monoclinic Ga2S3 by PBE => volume of the unit cell 454.7 Å³, number of formula units Z 4